RuCo in R-3m, rhombohedral was studied in DFT-PBEsol (remark: not the ground state), where its cell volume V (hexagonal axes, Z = 3) equals 71.11 Å³ and its volume per atom equals 11.85 Å³.
Within DFT-PBEsol, NaYIr<sub>5</sub>Au<sub>5</sub> in Cmm2, orthorhombic is found to have a cell volume V (24 atoms) of 440.1 Å³.
Rh<sub>2</sub>GaGe in Fm-3m, cubic was studied in PET-OMat-S (machine-learned potential), where its cell volume V equals 229.3 Å³ and its number of atoms in the cell equals 16.
Within DFT-PBE, HfWCo<sub>2</sub>Si<sub>2</sub> in Pmc2<sub>1</sub>, orthorhombic is found to have a cell volume V (Z = 2) of 161.3 Å³.
ilmenite-type CuVO3 in R-3 was studied in DFT-PBE, where its cell volume V (hexagonal axes, 30 atoms) equals 306.6 Å³ and its volume per atom equals 10.22 Å³.
Within DFT-PBEsol, Au<sub>2</sub>ZnIn<sub>3</sub> in Pn-3m, cubic is found to have a cell volume V (12 atoms) of 262.5 Å³.
Within DFT-r2SCAN, BaAg5Al7 in Imm2 is found to have a cell volume V (26 atoms) of 485.9 Å³ and a volume per atom of 18.69 Å³.
CsCl-type CoHf was studied in DFT-r2SCAN (remark: not the ground state; doubtful), where its cell volume V (Z = 1) equals 31.87 Å³.